Simulation summary

Within r²SCAN+U, Fe₂O₅Si in I4₁/amd, tetragonal is found to have a volume of 11 Å³ per atom.
CsCuScS3 in Cmcm was studied in r²SCAN, where its Neel temperature equals 47 K, its mean field temperature equals 93 K, its Curie Weiss temperature equals 82 K and its magnon bandwidth equals 125 meV.